First-principles data

Formula & Space group & Method & Cohesive energy per atom [eV per atom] & observed \\
\hline
intermetallic LaAu & Pnma & r2SCAN+rVV10 & 4.89 & - \\
PbVO3Cl & Pnma & r²SCAN & 4.95 & - \\
GdCd4O(BO3)3 & Cm & r²SCAN & 5.30 & - \\
chromium carbide (Cr7C3) & Pnma & r²SCAN & 4.65 & Cr7C3 (trigonal, P31c): cohesive energy = 5.35 eV per atom (atomization energy from thermochemical data at 298 K) \\
alpha-Mg3Bi2 & P-3m1 & r2SCAN+rVV10 & 2.42 & - \\
uvarovite garnet Ca3Cr2Si3O12 & - & r²SCAN & 6.14 & - \\
cubic Laves phase ZrMo2 & - & r²SCAN & 5.78 & - \\
chalcopyrite AgGaS2 & - & r²SCAN & 3.52 & - \\
α-Nb2C & Pnma & r²SCAN & 7.42 & Nb2C (hexagonal, P63/mmc): cohesive energy = 8.1 eV per atom (atomization energy from thermochemical data at 298 K) \\